- SnSiO4 in P-3m1: PBE (remark: doubtful) unit-cell volume 269.4 Å³, number of formula units Z 2, volume per atom 22.45 Å³
- dimanganese arsenide (Mn2As) in Pm, No. 6: r2SCAN unit-cell volume (Z = 3) 137.8 Å³
- Rh7Ga in Fm-3m, No. 225: GFN1-xTB (tight binding) unit-cell volume (32 atoms) 435.0 Å³
- RbAuSe in Pmma, No. 51: r2SCAN+rVV10 unit-cell volume 186.8 Å³, number of atoms in the cell 6, volume per atom 31.13 Å³
- IrPtZn2 in P4/mmm, No. 123: r2SCAN unit-cell volume (4 atoms) 55.12 Å³, volume per atom 13.78 Å³
- Hf4Nb4InSn in Cmmm, No. 65: PET-OMat-S (machine-learned potential) unit-cell volume 409.2 Å³, number of formula units Z 2
- Pb2ZrSnO6 in P4/mmm, No. 123: LDA unit-cell volume (10 atoms) 135.7 Å³
- iron diboride (FeB2) in Pmmn, No. 59: HSE06 unit-cell volume 44.40 Å³, number of formula units Z 2
- CsFeO2 in Cc, No. 9: HSE06 unit-cell volume (Z = 8) 593.3 Å³
- Pb2HgZnSe4 in Pm, No. 6: r2SCAN unit-cell volume 254.4 Å³, number of formula units Z 1
- B4AsSb3 in Amm2, No. 38: PBE+D3(BJ) unit-cell volume 271.5 Å³, number of atoms in the cell 16
- Y4Pd2ZnGa in R-3m, No. 166: PBEsol unit-cell volume (hexagonal axes, 24 atoms) 514.2 Å³, volume per atom 21.42 Å³
- Ni5InP in P4/mmm, No. 123: PBEsol unit-cell volume 84.08 Å³, number of atoms in the cell 7
- RuCuP in F-43m, No. 216: SCAN unit-cell volume (12 atoms) 159.9 Å³
- CdZn4S4Se in Cm: PBEsol unit-cell volume (20 atoms) 418.3 Å³
- ZnHfSb in P4/nmm, No. 129: r2SCAN unit-cell volume (6 atoms) 126.3 Å³
- Ag2GeS3 in Cmc21: PET-OMAD-S (machine-learned potential) unit-cell volume 517.5 Å³, number of atoms in the cell 24
- L10 NiPt: r2SCAN unit-cell volume (2 atoms) 26.22 Å³
- diindium pentatelluride (In2Te5) in I4/m, No. 87: PBEsol unit-cell volume 464.7 Å³, number of formula units Z 2, volume per atom 33.19 Å³
- Cs2Rb3AgO2Te in Pmm2: MACE-MPA-0 (machine-learned potential) unit-cell volume (9 atoms) 335.0 Å³
- C34H38N4O2 in P-1, No. 2: r2SCAN+rVV10 unit-cell volume (78 atoms) 666.9 Å³, volume per atom 8.550 Å³
- TaPd2 in Immm, No. 71: PET-MAD-S 1.6 (machine-learned potential) unit-cell volume 92.97 Å³, number of atoms in the cell 6
- HfZr2TiO8 in Cmm2, No. 35: PET-OMat-S (machine-learned potential) unit-cell volume 296.9 Å³, number of formula units Z 2
- MgLaPd2Ge in I-4m2, No. 119: r2SCAN unit-cell volume (10 atoms) 203.7 Å³, volume per atom 20.37 Å³